Q: What does DFT-PBEsol give for Bi2Ir in C2/m?
A: The cell volume is 302.2 Å³ and the number of formula units Z is 4.

Task: estimate the DFT-HSE06 result for ordered Sr0.25Ca0.75Ag2 in Cm.
Answer: cell volume (24 atoms) 589.3 Å³

Q: What does DFT-PBEsol give for HfTiO4 in Pc?
A: The cell volume (12 atoms) is 126.4 Å³.

Q: What does DFT-PBEsol give for AgPt4 in C2/m?
A: The cell volume is 152.6 Å³, the number of formula units Z is 2 and the volume per atom is 15.26 Å³.

Q: What does r²SCAN+rVV10 give for P2N7H12Cl in P-1?
A: The cell volume is 405.7 Å³ and the number of atoms in the cell is 44.

Task: estimate the DFT (LDA) result for Bi2Ti3HfP2 in P3m1.
Answer: cell volume 147.1 Å³ and number of formula units Z 1

Task: estimate the SevenNet-0 (machine-learned potential) result for CoW in P-6m2.
Answer: cell volume (2 atoms) 26.72 Å³

Q: What does DFT-r2SCAN give for TcTiO4 in P21/c?
A: The cell volume is 257.8 Å³ and the number of formula units Z is 4.

Task: estimate the DFT-HSE06 result for Cd2SO6H2 in C2/c.
Answer: cell volume 528.0 Å³ and number of atoms in the cell 44

Task: estimate the GFN1-xTB (tight binding) result for Al5PAs4 in I-4.
Answer: cell volume 431.4 Å³ and number of formula units Z 2

Task: estimate the rev-vdW-DF2 result for ordered Sn0.5Ge0.5SeS in P1.
Answer: cell volume (12 atoms) 330.5 Å³

Task: estimate the DFT-r2SCAN result for Ni2Co3Te in P63/m.
Answer: cell volume 490.3 Å³, number of formula units Z 6 and volume per atom 13.62 Å³

Task: estimate the DFT-PBEsol result for AlInNSb in R3m.
Answer: cell volume (hexagonal axes, 12 atoms) 255.7 Å³ and volume per atom 21.31 Å³

Q: What does rVV10 give for AlBN2 in P-6m2?
A: The cell volume (Z = 1) is 50.48 Å³.

Task: estimate the DFT-HSE06 result for Ag4K2S3 in C2/m.
Answer: cell volume 841.3 Å³ and number of atoms in the cell 36

Q: What does DFT-r2SCAN give for TaZrC2 in P4/mmm?
A: The cell volume is 47.88 Å³ and the number of atoms in the cell is 4.

Q: What does SevenNet-0 (machine-learned potential) give for Sn2YLaSb2O12 in P31m?
A: The cell volume is 258.7 Å³ and the number of formula units Z is 1.

Task: estimate the DFT-r2SCAN result for Bi3PbTi3La in Fmmm.
Answer: cell volume 1580 Å³ and number of formula units Z 8

Task: estimate the AM05 result for TiZr5O6 in P-6.
Answer: cell volume (Z = 1) 145.9 Å³ and volume per atom 12.16 Å³

Task: estimate the DFT-r2SCAN result for SnFe8 in R-3.
Answer: cell volume (hexagonal axes, Z = 3) 340.5 Å³

Q: What does LDA+U give for SnV4C2Se in P-6m2?
A: The cell volume (Z = 1) is 100.2 Å³ and the volume per atom is 12.53 Å³.

Q: What does DFT-HSE06 give for InVTiHfC in Pmmm?
A: The cell volume (Z = 1) is 77.47 Å³.

Q: What does DFT-PBEsol give for Ag2Cu2Al in I4mm?
A: The cell volume (10 atoms) is 141.3 Å³.

Task: estimate the DFT-PBEsol result for IrSr6O in P-31m.
Answer: cell volume (8 atoms) 307.0 Å³

Q: What does mBEEF give for iron tetranitride (FeN4) in P-1?
A: The cell volume is 37.86 Å³, the number of atoms in the cell is 5 and the volume per atom is 7.572 Å³.

Q: What does DFT-HSE06 give for ZnBa2S3 in Pnma?
A: The cell volume (Z = 4) is 645.1 Å³.

Q: What does DFT-r2SCAN give for rock-salt aluminium antimonide?
A: The cell volume is 188.5 Å³ and the number of formula units Z is 4.

Q: What does DFT-r2SCAN give for Bi3YO6 in P21?
A: The cell volume (80 atoms) is 1378 Å³ and the volume per atom is 17.23 Å³.

Task: estimate the DFT-PBEsol result for In3Al2P5 in R3m.
Answer: cell volume (hexagonal axes) 700.1 Å³ and number of formula units Z 3

Task: estimate the MACE-MPA-0+D3(BJ) (machine-learned potential) result for cubic BaTiO3 in Pm-3m.
Answer: cell volume (5 atoms) 64.30 Å³

Task: estimate the DFT-PBEsol result for Sr2CPNIBr in Pm.
Answer: cell volume (Z = 2) 388.0 Å³

Task: estimate the r²SCAN0 result for L21 InMnNi2.
Answer: cell volume (Z = 4) 226.2 Å³